Computed values

Compound & Space group & System & Method & Remark & Result \\
\hline
Gd3Ni6Al2 & Im-3m, No. 229 & - & r2SCAN meta-GGA & - & principal component of the electric field gradient at the gadolinium site 16.2 ×10²¹ V/m²; EFG asymmetry parameter η at the Gd site 0.00; magnitude of CQ(Gd) 497 MHz; maximum gadolinium nuclear quadrupole resonance (NQR) frequency 248 MHz; principal component of the electric field gradient at the nickel site -2.70 ×10²¹ V/m²; EFG asymmetry parameter η at the Ni site 0.39 \\
CuAu-ordered CuAlSe2 & P-4m2, No. 115 & - & r²SCAN+rVV10 & - & highest phonon frequency ω_max 388 1/cm; highest zone-centre LO frequency 388 1/cm; first moment of the normalized phonon density of states 173 1/cm; θD (from mean phonon frequency) 331 K; largest frequency gap in the phonon band structure 74 1/cm; zero-point energy (ZPE) 32.1 meV/atom \\
As2Se2S & R-3m, No. 166 & (10-17)-oriented surface, terminated by Se over As, from the bulk band edges & r²SCAN+rVV10 & - & conduction band minimum below the vacuum level 4.65 eV \\
CdZn3Sb8 & P2_1, No. 4 & - & HSE06 hybrid DFT & - & calculated direct band gap 1.25 eV \\
TiVB4 & P6/mmm, No. 191 & - & r2SCAN meta-GGA & - & principal component of the electric field gradient at the titanium site 2.60 ×10²¹ V/m²; EFG asymmetry parameter η at the Ti site 0.00; magnitude of CQ(Ti) 15.5 MHz; maximum titanium nuclear quadrupole resonance (NQR) frequency 3.32 MHz; principal component of the electric field gradient at the vanadium site 0.59 ×10²¹ V/m²; EFG asymmetry parameter η at the V site 0.00 \\
HfV2 & P6_3/mmc, No. 194 & - & r2SCAN meta-GGA & - & mean net atomic charge of Hf from Bader analysis 0.96 e; mean net atomic charge of V from Bader analysis -0.48 e \\
PbBi2Se4 & R-3m, No. 166 & - & r²SCAN+rVV10 & - & ΔE_hull 1 meV/atom; cohesive energy per atom 3.22 eV atom⁻¹; mass density 7.70 g/cm3; E_form (SOC) -0.401 eV atom⁻¹ \\
Fe2SbBr8 & C2/m, No. 12 & - & HSE06 hybrid DFT & - & calculated bandgap energy 0.44 eV \\
BaCrO4 & Cmcm, No. 63 & (001)-oriented surface, 7.9 Å film & optB88-vdW & doubtful: it includes the strain energy of another functional's geometry & surface energy σ 0.39 J/m² \\
CuBSeS & Cc, No. 9 & substitutional magnesium on the copper site, in the growth that favours it most & r²SCAN with HSE06 band edges & - & E_form at the VBM (q = +1) 0.63 eV; E_form at the VBM (q = -1) 4.51 eV \\
BaCeSn2S6 & Pmc2_1, No. 26 & - & r2SCAN meta-GGA & - & plasma frequency ωp 0.77 eV; vF,rms 1.99 ×10⁵ m/s; smallest principal plasma frequency 0.51 eV; highest plasma frequency ωp in any direction 1.01 eV \\
Pb3SnO6 & R-3 & (11-20) surface, 11.9 Å film & HSEsol & - & conduction band minimum below the vacuum level 3.91 eV \\
Ti3Ru5 & P-6m2 & - & HSE06 hybrid DFT & doubtful: it includes the strain energy of another functional's geometry & heat of formation -0.14 eV atom⁻¹ \\
HgBeTe2 & I-42d, No. 122 & n-type carriers & HSE06 + SOC & - & max. power factor/τ (T = 300 K) 16 ×10¹⁰ W/(m K² s); max. power factor/τ (T = 600 K) 46 ×10¹⁰ W/(m K² s); max. power factor/τ (T = 900 K) 76 ×10¹⁰ W/(m K² s) \\
GaAl3N4 & Cm, No. 8 & (10-1)-oriented surface, terminated by Al2N2 over GaAlN2, from the bulk band edges & HSE06 hybrid DFT & - & conduction band minimum below the vacuum level 1.69 eV \\
BaRhAsO6 & P312 & on the lattice of BaRhSbO6 & mBJ & - & magnetization M 0.22 Bohr magnetons per atom \\
HfSe5 & Cmcm, No. 63 & - & r²SCAN+rVV10 & - & percentage of solar radiation absorbed by an opaque slab 57 %; T_vis of a 10 nm film 39 %; hyperbolic bandwidth 0.00 eV; mean ε2 over 800–2500 nm (interband only, no Drude term) 20 \\
CaTi11O20 & P-1 & - & r²SCAN+U & - & heat of formation -3.25 eV atom⁻¹ \\
CaF2 & Fm-3m & Sc on Ca's site & HSE06 hybrid DFT & - & donor level (+1/0) above Ev 7.58 eV; donor level (+1/0) below Ec 1.87 eV \\
Ti3Ir2CuGaAl2 & Amm2, No. 38 & - & r2SCAN meta-GGA & - & modulus of elasticity in shear 92.6 GPa; Young's modulus E 237 GPa; Poisson ratio 0.28; mass density 8.92 g/cm3; K 178 GPa; A^U 0.06 \\
La2Ir3Ge5 & Ibam, No. 72 & (110)-oriented surface, terminated by a half-occupied layer of La over 2 Ge & r2SCAN meta-GGA & - & E_vac − EF 3.87 eV \\
Nb2PtS5 & C2/m, No. 12 & - & r2SCAN meta-GGA & - & number of electrons in occupied 5d states per Pt atom 8.6; mean energy of the filled platinum 5d states measured from the Fermi level -3.40 eV; number of electrons in occupied 4d states per Nb atom 4.0; number of electrons in occupied 3p states per S atom 4.4; mean energy of the filled sulfur 3p states measured from the Fermi level -3.62 eV \\
SrLaNiO4 & I4mm & - & HSE06 hybrid DFT & - & calculated band gap in one spin channel 3.55 eV \\
ZrPd2Au & I4/mmm & - & r2SCAN meta-GGA & - & bulk modulus B0 179 GPa \\